Simulation summary

At the DFT (r2SCAN) level, α-hafnium oxide phosphate shows a highest phonon frequency ω_max of 1265 cm-1, a highest LO phonon frequency at Γ of 1264 cm-1, an average phonon frequency ⟨ω⟩ of 482 cm-1, a Debye temperature θD from the average phonon frequency of 925 K, a largest phonon band gap of 220 cm-1 and a zero-point vibrational energy of 89.7 meV/atom.